{"compound": "CClI(CH₃)(CN) system", "method": "r2SCAN-D4", "E_latt [kJ/mol]": 61.6, "molar volume [cm³/mol]": 90.3}
{"compound": "SiF₂I(CN) system", "method": "VASP (PBE-MBD)", "E_latt [kJ/mol]": 46.3, "molar volume [cm³/mol]": 84.4}